Computed values

Formula, Symmetry, Case, Functional, Bulk modulus [GPa]
Ag2Ga2Se3Te, "C2, monoclinic", -, r2SCAN+rVV10, 56
BeHgZn3Te5 (beryllium mercury zinc telluride), "Imm2, orthorhombic", -, MACE-MPA-0 (machine-learned potential), 48
HfIr intermetallic, "P4/mmm, tetragonal", using the NbIr cell parameters, PET-OMat-S (machine-learned potential), 275
BBaS3, "P1, triclinic", -, r2SCAN+rVV10, 31
Co6AgP4, P-6m2, -, r2SCAN, 220
Cu2Pa4O11 (copper protactinium oxide), "C2/c, monoclinic", -, r2SCAN, 138
hardystonite (Ca2O7Si2Zn), -, -, r2SCAN, 100
IrB3, P63/mmc, -, r2SCAN, 299
Nb8Cu intermetallic, "I4/mmm, tetragonal", -, PBEsol, 183
Mg7Ag, Fm-3m, -, r2SCAN, 44
ZnMn4F10 (zinc manganese fluoride), "R-3m, rhombohedral", -, r2SCAN+U, 119
CdSn4S5, R-3m, -, MACE-MPA-0 (machine-learned potential), 61
Hf3Co2Cu3, P-62m, -, r2SCAN, 142
ScTiSnN (scandium titanium tin nitride), "P6_3mc, hexagonal", -, r2SCAN, 134
Mg5Ni2O8 (magnesium nickel oxide), "Immm, orthorhombic", -, r2SCAN+U, 161
Mg5AuGa4 intermetallic, "P4/mmm, tetragonal", -, r2SCAN, 59
AgBBe2Te4, "I-42m, tetragonal", -, r2SCAN, 62
Bi2GaTaO7 (bismuth gallium tantalum oxide), "Imma, orthorhombic", -, r2SCAN, 182
RhRuScTe2Zr, "R3m, rhombohedral", -, PBEsol, 135
Ag2MgS4Si, "I-42m, tetragonal", -, r2SCAN, 64
CHf3KN4Y, "P6_3mc, hexagonal", -, r2SCAN, 157
Pt2S3Se3Ti, "P3m1, trigonal", -, rVV10, 46
Li2CuO2, Immm, -, r2SCAN+U, 100
Ti11SnN11 (titanium tin nitride), "P4/mmm, tetragonal", -, r2SCAN, 204